| crystal | space group | theory | result | measured |
|---|---|---|---|---|
| barium hexafluorogermanate | R-3m | DFT (PBE) | D_calc 4.61 g/cm^3; energy relative to competing phases -149 meV/atom; cohesive energy per atom 4.65 eV atom⁻¹ | density 4.56 g/cm³ |
| AcSbTe | Cmce | rev-vdW-DF2 | D_calc 7.82 g/cm^3; energy relative to competing phases -101 meV/atom; density of states at the Fermi level 0.12 per eV per atom | - |
| Na2US3 | C2/m | r2SCAN+rVV10 | D_calc 4.63 g/cm^3; energy relative to competing phases -86 meV/atom; cohesive energy per atom 4.61 eV atom⁻¹; density of states at the Fermi level 0.16 per eV per atom | - |
| CeFe2Si2 | I4/mmm | r2SCAN meta-GGA | D_calc 6.22 g/cm^3; energy relative to competing phases -29 meV/atom; cohesive energy per atom 5.04 eV atom⁻¹; density of states at the Fermi level 0.53 per eV per atom | - |